First-principles data

- La16Ni7VO24F16 in P1: r2SCAN+U conventional cell volume 867.2 Å³, number of atoms in the cell 64
- antiperovskite Ti3TlN: DFT (r2SCAN) conventional cell volume (5 atoms) 74.45 Å³
- anti-ReO3-type Na3N: r2SCAN+rVV10 conventional cell volume (Z = 1) 103.6 Å³, volume per atom 25.91 Å³
- MgHfN2 in I41/amd: DFT (r2SCAN) conventional cell volume 177.0 Å³, number of atoms in the cell 16, volume per atom 11.06 Å³
- MgY2GeSb in Pmc21: PET-MAD-S 1.6 (machine-learned potential) conventional cell volume 244.6 Å³, number of formula units Z 2, volume per atom 24.46 Å³
- RhBr3 in C2/m: r2SCAN+rVV10 conventional cell volume (Z = 4) 413.6 Å³, volume per atom 25.85 Å³
- Ti2ZnN MAX phase: DFT (r2SCAN) conventional cell volume 104.4 Å³, number of atoms in the cell 8
- Ta3MoW2N6 in P3: DFT (PBEsol) conventional cell volume (12 atoms) 132.3 Å³